First-principles data

La₂CuSn₃ [No. 8] | r²SCAN | energy above the convex hull 94 meV/atom | crystal binding energy relative to isolated atoms 4.22 eV per atom | DOS(E_F) 0.59 per eV per atom | bare electronic specific heat coefficient γ 8.34 mJ/(mol K²) | crystallographic density D_x 7.30 g/cm3 | formation energy with SOC -0.633 eV per atom
LaCu₃Ga₂ [No. 65] | r²SCAN | energy above the convex hull 14 meV/atom | crystal binding energy relative to isolated atoms 3.94 eV per atom | DOS(E_F) 0.39 per eV per atom | bare electronic specific heat coefficient γ 5.58 mJ/(mol K²) | crystallographic density D_x 7.81 g/cm3
U₂Ni₂In [No. 127] | r²SCAN | energy above the convex hull 98 meV/atom | crystal binding energy relative to isolated atoms 4.72 eV per atom | DOS(E_F) 0.89 per eV per atom | bare electronic specific heat coefficient γ 10.50 mJ/(mol K²) | crystallographic density D_x 11.94 g/cm3 | formation energy with SOC -0.229 eV per atom
Rb2Cu3RhF12 [R-3m] | r²SCAN | energy above the convex hull 11 meV/atom | crystal binding energy relative to isolated atoms 3.76 eV per atom | DOS(E_F) 0.31 per eV per atom | bare electronic specific heat coefficient γ 13.3 mJ/(mol K²) | crystallographic density D_x 4.22 g/cm3